| Compound | Symmetry | Case | Method | Remark | Surface energy per unit area [J m-2] |
|---|---|---|---|---|---|
| Ge5Si3O16 | Cmmm | (111) surface | r2SCAN | - | 1.40 |
| Zn3MoN4 | Pmn21 | (230) surface | r2SCAN | - | 1.06 |
| YSbSe(201) slab | P4/nmm | - | r²SCAN+D4 | - | 0.71 |
| Cd3ZnSe4 | P-43m | (331) surface | r2SCAN | - | 0.49 |
| CsVW₂N₆(100) slab | I4₁/a | - | r2SCAN | - | 0.66 |
| Fe₅Ga₂Si(102̄) slab | C2/m | - | r2SCAN | - | 1.70 |
| Ga₃N₂O₂F₁₁(100) slab | C2/c | - | r²SCAN+rVV10 | - | 0.15 |
| trigermanium tetranitride(001) slab | Cmcm | - | r2SCAN | - | 0.06 |
| molybdic anhydride(100) slab | Pna2₁ | top layer O, then a half-occupied layer of O and Mo | r2SCAN | - | 0.41 |
| CaCu₂Sn₂(010) slab | C2/m | top layer CaCu₂Sn₂, then CaCu₂Sn₂ | r2SCAN | - | 0.99 |
| AgZnGaTe₃(010) slab | Cm | 10.8 Å film | HSE12 | doubtful: it includes the strain energy of another functional's geometry | 0.23 |
| arsenopyrite-type RuSbS(100) slab | - | top layer Sb, then Ru | r2SCAN | - | 1.18 |